| crystal | space group | theory | result |
|---|---|---|---|
| rhombohedral vanadium diboride (VB₂) | No. 166 | rMS-RPBEl | volume of the conventional unit cell (hexagonal axes, 18 atoms) 150.8 Å³ |
| monoclinic Cr1 Li2 O3 | No. 12 | HSE06 | volume of the conventional unit cell 199.4 Å³; number of formula units Z 4 |
| C40 tantalum digermanide | No. 181 | HSE06 | volume of the conventional unit cell (Z = 3) 143.7 Å³; volume per atom 15.96 Å³ |
| tetragonal Rh1 Si1 Ta4 | No. 97 | r2SCAN | volume of the conventional unit cell (12 atoms) 198.8 Å³ |
| rock-salt scandium monophosphide | - | PET-OMat-S (machine-learned potential) | volume of the conventional unit cell 150.6 Å³; number of atoms in the cell 8; volume per atom 18.83 Å³ |
| trigonal lithium gallium sulfide (LiGaS₂) | No. 164 | PET-OMAD-S+D3(BJ) (machine-learned potential) | volume of the conventional unit cell 62.05 Å³; number of formula units Z 1 |
| HfW2MoN4 | P-3m1 | PBE | volume of the conventional unit cell (Z = 1) 84.57 Å³; volume per atom 10.57 Å³ |
| monoclinic As4 Mn3 | No. 12 | r2SCAN | volume of the conventional unit cell (14 atoms) 253.1 Å³; volume per atom 18.08 Å³ |